First-principles data

At the DFT-r2SCAN level, Ca6Ga2N in Fm-3m, no. 225 shows an energy above the convex hull of 26 meV per atom, an atomization energy per atom of 3.10 eV/atom and a calculated density of 2.75 g/cm³.

According to r2SCAN+U, Fr2LiMnO4 in Cmc2_1, no. 36 has an energy above the convex hull of 0.0 meV per atom, a calculated density of 6.07 g/cm³ and a spin-orbit-corrected formation energy per atom of -1.840 eV/atom.

At the r2SCAN+U level, Ho2CuB4O10 in P2_1/c, no. 14 (remark: 4f levels left out) shows an energy above the convex hull of 0.0 meV per atom, a calculated density of 6.49 g/cm³ and a total magnetic moment without the 4f contribution of 1 μB per formula unit.

According to DFT-r2SCAN, Ti2Ni2AlSb in I-42d, no. 122 has an energy above the convex hull of 0.0 meV per atom, an atomization energy per atom of 4.77 eV/atom, a calculated density of 6.17 g/cm³ and a spin-orbit-corrected formation energy per atom of -0.631 eV/atom.